Simulation summary

Q: What does HSE06 hybrid DFT give for Ba2PbCaSe3S (P1)?
A: The unit cell volume is 499.5 Å³ and the number of atoms in the cell is 16.

Q: What does AM05 give for PtCoO2 (R-3m)?
A: The unit cell volume (hexagonal axes) is 120.7 Å³, the number of formula units Z is 3 and the volume per atom is 10.06 Å³.

Task: estimate the optB88-vdW result for Cu4As2S (P4/mmm).
Answer: unit cell volume (Z = 1) 122.3 Å³

Q: What does r2SCAN meta-GGA give for jalpaite (Ag3CuS2)?
A: The unit cell volume is 882.7 Å³ and the number of formula units Z is 8.

Q: What does PET-MAD-S 1.6 (machine-learned potential) give for CuGeAsSe (R3m)?
A: The unit cell volume (hexagonal axes) is 262.6 Å³, the number of atoms in the cell is 12 and the volume per atom is 21.88 Å³.

Task: estimate the r2SCAN meta-GGA result for KNaThF6 (P-3).
Answer: unit cell volume 269.3 Å³, number of formula units Z 2 and volume per atom 14.96 Å³

Q: What does PBE+D3(BJ) give for W3MoTe8 (Pm)?
A: The unit cell volume is 292.7 Å³, the number of formula units Z is 1 and the volume per atom is 24.39 Å³.

Q: What does r2SCAN meta-GGA give for DyNiSn (Pnma)?
A: The unit cell volume is 240.8 Å³ and the number of atoms in the cell is 12.

Task: estimate the PET-OMat-S (machine-learned potential) result for K3SeF (Pm-3m).
Answer: unit cell volume 138.6 Å³ and number of formula units Z 1

Q: What does r2SCAN meta-GGA give for CaP4 (P2_1/c)?
A: The unit cell volume (Z = 2) is 231.8 Å³ and the volume per atom is 23.18 Å³.

Task: estimate the DFT (PBEsol) result for Zn2TaN3 (Cmc2_1).
Answer: unit cell volume 299.7 Å³ and number of atoms in the cell 24

Task: estimate the PET-OMat-S+D3(BJ) (machine-learned potential) result for WZ InP.
Answer: unit cell volume 102.3 Å³ and number of atoms in the cell 4

Task: estimate the r2SCAN meta-GGA result for Sr2AgInAs2H2 (P-4m2).
Answer: unit cell volume 163.2 Å³ and number of formula units Z 1

Q: What does r2SCAN meta-GGA give for Ba3SrSn3Si (Imm2)?
A: The unit cell volume is 587.0 Å³, the number of formula units Z is 2 and the volume per atom is 36.69 Å³.

Q: What does DFT (PBEsol) give for L12 FePd3 (Pm-3m)?
A: The unit cell volume is 56.27 Å³, the number of atoms in the cell is 4 and the volume per atom is 14.07 Å³.

Task: estimate the HSE06 hybrid DFT result for EuAgSF (P4/nmm).
Answer: unit cell volume 151.1 Å³, number of formula units Z 2 and volume per atom 18.89 Å³

Q: What does SCAN give for 3C-SiC?
A: The unit cell volume (8 atoms) is 82.92 Å³.

Q: What does r²SCAN+rVV10 give for Rb6BaI8 (Fm-3m)?
A: The unit cell volume (Z = 4) is 3109 Å³ and the volume per atom is 51.82 Å³.

Q: What does r²SCAN+rVV10 give for MoCuAsS (R3m)?
A: The unit cell volume (hexagonal axes) is 195.2 Å³ and the number of atoms in the cell is 12.

Task: estimate the r2SCAN meta-GGA result for LuMn2Ga2C (P4/mmm).
Answer: unit cell volume 87.90 Å³ and number of formula units Z 1

Task: estimate the revPBE+D3(BJ) result for GaN.
Answer: unit cell volume 46.16 Å³ and number of atoms in the cell 4

Q: What does DFT (PBEsol) give for CaIn2Se4 (I-4)?
A: The unit cell volume is 390.1 Å³ and the number of formula units Z is 2.

Q: What does r2SCAN meta-GGA give for weberite-type Ho3TaO7?
A: The unit cell volume is 577.3 Å³ and the number of formula units Z is 4.

Task: estimate the r²SCAN+rVV10 result for LiInSiS4 (Imma).
Answer: unit cell volume 530.6 Å³ and number of atoms in the cell 28

Q: What does r2SCAN meta-GGA give for LaCrThN4 (I4mm)?
A: The unit cell volume (Z = 2) is 183.0 Å³ and the volume per atom is 13.07 Å³.

Task: estimate the DFT (PBEsol) result for Mg3La4Ag (P4/mmm).
Answer: unit cell volume 231.0 Å³, number of atoms in the cell 8 and volume per atom 28.88 Å³

Q: What does r²SCAN+rVV10 give for Ba3Ir4Ge4 (I-43m)?
A: The unit cell volume is 480.5 Å³ and the number of formula units Z is 2.

Q: What does DFT-LDA give for Hf2VMoGa2 (P-4m2)?
A: The unit cell volume is 97.61 Å³, the number of atoms in the cell is 6 and the volume per atom is 16.27 Å³.

Q: What does HSE06+D3(BJ) give for AgNCO (Cmcm)?
A: The unit cell volume is 245.3 Å³, the number of formula units Z is 4 and the volume per atom is 15.33 Å³.

Task: estimate the r2SCAN meta-GGA result for CeNiPtGe2 (P2_1/m).
Answer: unit cell volume (10 atoms) 179.7 Å³

Q: What does PET-OMat-S (machine-learned potential) give for Ta2NbN3 (P-6)?
A: The unit cell volume is 69.87 Å³ and the number of formula units Z is 1.

Task: estimate the vdW-DF-cx result for KYbSiS4 (P21).
Answer: unit cell volume (Z = 2) 332.5 Å³